First-principles data

Compound, Symmetry, Case, Functional, Result
Pb₂NaO₄, "R3̄m, #166", -, r2SCAN, bulk elastic modulus 67 GPa
V₂NbC₂, "R3̄m, #166", -, r2SCAN, superconducting energy gap 0.073 meV; London magnetic penetration depth 49 nm; coherence length 910 nm; phonon-enhanced Sommerfeld coefficient 8.2 mJ/(K² mol of formula units); D(EF) including both spins 0.50 per eV per atom; plasma energy ħω_p 4.8 eV
Ag₄SrSb₂, "R3̄m, #166", -, r2SCAN, ρλ along the worst axis 70.8 ×10⁻¹⁶ Ω m²
Ac2GeBr2, R-3m, -, HSE06, theoretical band gap Eg 0.93 eV
Ga₂Ba₃N₄, "C2/c, #15", -, r2SCAN with spin–orbit coupling, SOC-induced valence-band spin splitting 0.00 meV; spin-splitting parameter α of the valence band 0.00 eV Å; magnitude of the conduction-band spin splitting 0.00 meV; coefficient α of the linear-in-k spin splitting in the conduction band 0.00 eV Å
PbTl₃Rb₃Cl₈, "R3̄m, #166", -, r2SCAN+rVV10, energy above the hull (EAH) 47 meV atom⁻¹; atomisation energy per atom 3.20 eV per atom; volumetric mass density 4.24 g/cm3; spin-orbit-corrected formation energy per atom -1.600 eV per atom
Bi₂NbRb₇Sb₂, "Pmn2₁, #31", -, r2SCAN+rVV10, bulk elastic modulus 14 GPa
Nb₃Ag₂O₇F₃, "P2₁, #4", -, r2SCAN+rVV10, volumetric mass density 5.95 g/cm3; atomisation energy per atom 5.78 eV per atom
PtAgAu6, P4/mmm, -, r2SCAN, C11 207 GPa; C12 127 GPa; C13 147 GPa; C33 180 GPa; C44 37.9 GPa; C66 14.7 GPa
EuSrI₂F₂, "P4mm, #99", -, r2SCAN+rVV10 shifted to the HSE06 gap, direct absorption edge (α = 1 μm⁻¹) 3.76 eV; theoretical optical absorption onset relative to Eg 0.17 eV; direct absorption edge (α = 10 μm⁻¹) 4.18 eV; absorption coefficient at 589 nm from direct transitions 0.00 per μm; photovoltaic efficiency limit of a 0.5 μm film from direct optical transitions 0.4 %
LaAsO₃, "P2₁/c, #14", at 300 K, r2SCAN, upper cut-off frequency enclosing 50% of the integrated spectral thermal conductivity κ(ω) 48 cm⁻¹; upper cut-off frequency enclosing 90% of the integrated spectral thermal conductivity κ(ω) 148 cm⁻¹
Sc4In3Al, P4/mmm, "(001) surface, ending in Sc over Al and, on the other side, ending in In over Sc, In, Sc and In", r2SCAN, avg. surface energy γs 1.54 J/m²; average isotropic surface stress (positive = tensile) 0.4 N/m